First-principles data

1. Nb3O5 (Cc): r2SCAN shifted to the HSE06 gap calculated energy difference ΔE (absorption onset minus band gap) 0.06 eV, threshold energy for direct absorption of 10 per micrometer 0.88 eV, absorption coefficient at 589 nm from direct transitions 37 per μm, η_max of an ideal 0.5 μm thick solar cell (direct transitions only) 23.1 %